Simulation summary

The (10-10) surface of ScFe6Ge6 (P6/mmm) (ending in 2 Ge over 4 Fe and, on the other side, ending in ScFe2Ge2 over 2 Ge) was studied in DFT (r2SCAN), where its mean surface energy γ equals 1.38 J/m2 and its directionally averaged mean tensile surface stress f equals 1.2 N/m. Within DFT (r2SCAN), the (101) surface of PuCu2Si2 (I4/mmm) (ending in Cu over Si and, on the other side, ending in Pu over Cu) is found to have a mean surface energy γ of 1.73 J/m2 and a directionally averaged mean tensile surface stress f of 0.5 N/m. The (100) surface of MgCdS2 (P-4m2) (ending in MgS over CdS and, on the other side, ending in CdS over MgS) was studied in DFT (r2SCAN), where its mean surface energy γ equals 0.57 J/m2, its occupied surface-state energy relative to the VBM equals 0.21 eV and its directionally averaged mean tensile surface stress f equals 0.0 N/m. Within DFT (r2SCAN), the Y4TaN5(101) surface (I4, No. 79) (terminated by Y over N, Y, N and Ta and, on the other side, terminated by N over Y) is found to have a mean surface energy γ of 1.60 J/m2 and a directionally averaged mean tensile surface stress f of 0.6 N/m. Within DFT (r2SCAN), the CdZnGe2As4(001) surface (I-4, No. 82) (terminated by half a plane of CdGe over 2 As) is found to have a mean surface energy γ of 0.81 J/m2 and a directionally averaged mean tensile surface stress f of 1.4 N/m. Within DFT (r2SCAN), the Ag2InBSe4(102) surface (I-4, No. 82) (terminated by Se over Ag2InBSe2) is found to have a mean surface energy γ of 0.32 J/m2, an occupied surface-state energy relative to the VBM of 0.20 eV and a directionally averaged mean tensile surface stress f of 0.2 N/m. Within DFT (r2SCAN), the Fe6Ga2B(11-20) surface (P-62m, No. 189) (terminated by Fe over 2 Fe and, on the other side, terminated by Fe over 2 Fe and Ga2B) is found to have a mean surface energy γ of 2.04 J/m2 and a directionally averaged mean tensile surface stress f of 2.7 N/m. Within DFT (r2SCAN), the Ti2Ru3As2(0001) surface (R3m, No. 160) (terminated by As over Ru and, on the other side, terminated by Ti over Ru and As) is found to have a mean surface energy γ of 1.60 J/m2 and a directionally averaged mean tensile surface stress f of -0.6 N/m. Within DFT (r2SCAN), the SrAu4Al8Si(001) surface (P4mm, No. 99) (terminated by Sr over Si and, on the other side, terminated by Au over 2 Al, Au, 2 Al, Au and 2 Al) is found to have a mean surface energy γ of 1.13 J/m2 and a directionally averaged mean tensile surface stress f of 0.1 N/m. the Ag2AlBO4(101) surface (I-4, No. 82) (terminated by Ag over O and, on the other side, terminated by BO over O) was studied in DFT (r2SCAN), where its mean surface energy γ equals 0.61 J/m2, its occupied surface-state energy relative to the VBM equals 0.22 eV, its onset of empty surface states below the bulk CB edge equals 0.30 eV and its directionally averaged mean tensile surface stress f equals 0.3 N/m. Within DFT (r2SCAN), the Ca6RuO8(210) surface (Fm-3m, No. 225) (terminated by O over Ca2RuO2 and, on the other side, terminated by O over Ca4O2) is found to have a mean surface energy γ of 1.27 J/m2 and a directionally averaged mean tensile surface stress f of 0.2 N/m. the La2Zn17(10-11) surface (R-3m, No. 166) (terminated by LaZn2 over 2 Zn and, on the other side, terminated by Zn over LaZn2) was studied in DFT (r2SCAN), where its mean surface energy γ equals 1.18 J/m2 and its directionally averaged mean tensile surface stress f equals 0.6 N/m. the CaIr2P2(10-11) surface (P3_221, No. 154) (terminated by Ir over P and, on the other side, terminated by P over Ir) was studied in DFT (r2SCAN), where its mean surface energy γ equals 1.41 J/m2 and its directionally averaged mean tensile surface stress f equals 0.8 N/m. the Ag2CdSnSe2S2(101) surface (Fmm2, No. 42) (terminated by S over CdSn and, on the other side, terminated by Se2S over 2 Ag) was studied in r2SCAN+rVV10, where its mean surface energy γ equals 0.56 J/m2 and its directionally averaged mean tensile surface stress f equals 0.2 N/m. the CrGa4(100) surface (Im-3m, No. 229) (terminated by 4 Ga over Cr and, on the other side, terminated by Cr over 4 Ga) was studied in DFT (r2SCAN), where its mean surface energy γ equals 1.86 J/m2 and its directionally averaged mean tensile surface stress f equals 0.5 N/m. Within DFT (r2SCAN), the (100) surface of MnGa4 (Im-3m) (ending in 4 Ga over Mn and, on the other side, ending in Mn over 4 Ga) is found to have a mean surface energy γ of 1.30 J/m2 and a directionally averaged mean tensile surface stress f of 0.2 N/m. Within DFT (r2SCAN), the delta′-niobium mononitride(10-11) surface (terminated by Nb over N and, on the other side, terminated by N over Nb) is found to have a mean surface energy γ of 2.45 J/m2 and a directionally averaged mean tensile surface stress f of 3.7 N/m. Within r2SCAN+rVV10, the Ba3Sr3As2P4(11-20) surface (P-62m, No. 189) (terminated by half a plane of Sr over 2 Ba and, on the other side, terminated by half a plane of Sr over 2 Sr) is found to have a mean surface energy γ of 0.87 J/m2 and a directionally averaged mean tensile surface stress f of 0.5 N/m. Within DFT (r2SCAN), the (001) surface of Ba2Ag4In3Sn (P-4m2) (ending in half a plane of Ba over In and, on the other side, ending in half a plane of Ba over Ag) is found to have a mean surface energy γ of 0.78 J/m2 and a directionally averaged mean tensile surface stress f of -0.4 N/m. Within DFT (r2SCAN), the (100) surface of ScPdGa (Pnma) (ending in half a plane of Sc over Sc and, on the other side, ending in half a plane of Sc over Ga) is found to have a mean surface energy γ of 1.48 J/m2 and a directionally averaged mean tensile surface stress f of 0.8 N/m. The (101) surface of YCoGa5 (P4/mmm) (ending in Y over Ga and, on the other side, ending in Ga over Ga and CoGa) was studied in DFT (r2SCAN), where its mean surface energy γ equals 1.36 J/m2 and its directionally averaged mean tensile surface stress f equals 2.0 N/m. The (01-11) surface of Sr3HfTi2O9 (P-3m1) (ending in HfTi2O6 over Sr3O3 and, on the other side, ending in Sr3O3 over HfTi2O6) was studied in DFT (r2SCAN), where its mean surface energy γ equals 1.23 J/m2, its occupied surface-state energy relative to the VBM equals 0.90 eV and its directionally averaged mean tensile surface stress f equals 1.7 N/m. The (10-11) surface of Hf2NbC3 (P-3m1) (ending in Hf over C and Hf and, on the other side, ending in C over Nb) was studied in DFT (r2SCAN), where its mean surface energy γ equals 2.84 J/m2 and its directionally averaged mean tensile surface stress f equals 1.3 N/m. Within DFT (r2SCAN), the Nd3Cu4Ge4(001) surface (Immm, No. 71) (terminated by NdGe2 over Nd and, on the other side, terminated by Nd over 2 Cu) is found to have a mean surface energy γ of 1.42 J/m2 and a directionally averaged mean tensile surface stress f of 1.5 N/m. the HfPtAl(0001) surface (P-62c, No. 190) (terminated by Hf3Pt over Pt and, on the other side, terminated by Pt over 3 Al) was studied in DFT (r2SCAN), where its mean surface energy γ equals 2.14 J/m2 and its directionally averaged mean tensile surface stress f equals 2.0 N/m. the ThCr2Si2-type LaCo2P2(001) surface (terminated by P over 2 Co and, on the other side, terminated by La over P) was studied in DFT (r2SCAN), where its mean surface energy γ equals 1.28 J/m2 and its directionally averaged mean tensile surface stress f equals 0.1 N/m. Within r2SCAN+rVV10, the LaCeBr4(100) surface (P2/m, No. 10) (terminated by Br over Ce and, on the other side, terminated by Br over La) is found to have a mean surface energy γ of 0.33 J/m2 and a directionally averaged mean tensile surface stress f of -0.7 N/m. The (100) surface of YRh4ZnIn2 (P4/mmm) (ending in YRh2In over Rh2ZnIn and, on the other side, ending in Rh2ZnIn over YRh2In) was studied in DFT (r2SCAN), where its mean surface energy γ equals 1.51 J/m2 and its directionally averaged mean tensile surface stress f equals 2.7 N/m. the YScNi2Al(001) surface (Imm2, No. 44) (terminated by half a plane of Sc over Y and, on the other side, terminated by half a plane of Sc over Ni2Al) was studied in DFT (r2SCAN), where its mean surface energy γ equals 1.48 J/m2 and its directionally averaged mean tensile surface stress f equals 1.4 N/m. The (011) surface of MnB4 (manganese tetraboride) (Immm, No. 71) (terminated by B over B and, on the other side, terminated by B over Mn) was studied in DFT (r2SCAN), where its mean surface energy γ equals 2.85 J/m2 and its directionally averaged mean tensile surface stress f equals 3.6 N/m. Within r2SCAN+rVV10, the (101) surface of Cu2GeTe3 (copper germanium telluride) (Imm2, No. 44) (terminated by 2 Cu over Ge and, on the other side, terminated by 2 Te over Te) is found to have a mean surface energy γ of 0.44 J/m2 and a directionally averaged mean tensile surface stress f of 0.3 N/m. Within DFT (r2SCAN), the (001) surface of Sc3Mg2 (P4/mmm) (ending in Mg over Sc, Mg, Sc, Mg, Sc and Mg and, on the other side, ending in Sc over Sc and Sc) is found to have a mean surface energy γ of 1.02 J/m2 and a directionally averaged mean tensile surface stress f of 1.6 N/m.